Simulation summary

MgPd2 (Pnma); GGA-PBEsol; cell volume 180.8 Å³; number of formula units Z 4
LiVMoO6 (P2/m, monoclinic); r2SCAN meta-GGA; cell volume 210.2 Å³; number of formula units Z 2
Sn2HfNbO6 (Fm-3m); GGA-PBEsol; cell volume 535.3 Å³; number of formula units Z 4
Li2SnTeO6 (Pnn2, orthorhombic); r2SCAN meta-GGA; cell volume 218.6 Å³; number of atoms in the cell 20